DFT results

AuLiCsSb (No. 160) was studied in r2SCAN+rVV10, where its absorption cross section per particle volume (C<sub>abs</sub>/V) for a small sphere immersed in water, 400 to 700 nm equals 11 μm²/μm³ and its absorption cross section per particle volume (C<sub>abs</sub>/V) for a small sphere immersed in water, 700 to 1350 nm equals 3.1 μm²/μm³.

Within r2SCAN meta-GGA, Sn<sub>3</sub>Ir<sub>2</sub>MgCa<sub>2</sub> (No. 8) is found to have an absorption cross section per particle volume (C<sub>abs</sub>/V) for a small sphere immersed in water, 400 to 700 nm of 19 μm²/μm³ and an absorption cross section per particle volume (C<sub>abs</sub>/V) for a small sphere immersed in water, 700 to 1350 nm of 7.1 μm²/μm³.

Within r2SCAN meta-GGA, Zn<sub>8</sub>Pd<sub>3</sub>La<sub>3</sub> (No. 71) is found to have an absorption cross section per particle volume (C<sub>abs</sub>/V) for a small sphere immersed in water, 400 to 700 nm of 20 μm²/μm³ and an absorption cross section per particle volume (C<sub>abs</sub>/V) for a small sphere immersed in water, 700 to 1350 nm of 4.8 μm²/μm³.

Al<sub>4</sub>Au<sub>3</sub>PdBa<sub>2</sub> (No. 115) was studied in r2SCAN meta-GGA, where its absorption cross section per particle volume (C<sub>abs</sub>/V) for a small sphere immersed in water, 400 to 700 nm equals 26 μm²/μm³ and its absorption cross section per particle volume (C<sub>abs</sub>/V) for a small sphere immersed in water, 700 to 1350 nm equals 4.7 μm²/μm³.

CaHfAu2 (P4/mmm) was studied in r2SCAN meta-GGA, where its absorption cross section per particle volume (C<sub>abs</sub>/V) for a small sphere immersed in water, 400 to 700 nm equals 24 μm²/μm³ and its absorption cross section per particle volume (C<sub>abs</sub>/V) for a small sphere immersed in water, 700 to 1350 nm equals 8.4 μm²/μm³.

Within r2SCAN meta-GGA, Mg2PdCuGe2 (Ibam) is found to have an absorption cross section per particle volume (C<sub>abs</sub>/V) for a small sphere immersed in water, 400 to 700 nm of 26 μm²/μm³ and an absorption cross section per particle volume (C<sub>abs</sub>/V) for a small sphere immersed in water, 700 to 1350 nm of 4.8 μm²/μm³.

Within r2SCAN meta-GGA, ZnRu<sub>2</sub>Nb (No. 123) is found to have an absorption cross section per particle volume (C<sub>abs</sub>/V) for a small sphere immersed in water, 400 to 700 nm of 7.6 μm²/μm³ and an absorption cross section per particle volume (C<sub>abs</sub>/V) for a small sphere immersed in water, 700 to 1350 nm of 4.6 μm²/μm³.

Pt<sub>6</sub>SrNaB<sub>2</sub> (No. 191) was studied in r2SCAN meta-GGA, where its absorption cross section per particle volume (C<sub>abs</sub>/V) for a small sphere immersed in water, 400 to 700 nm equals 18 μm²/μm³ and its absorption cross section per particle volume (C<sub>abs</sub>/V) for a small sphere immersed in water, 700 to 1350 nm equals 4.2 μm²/μm³.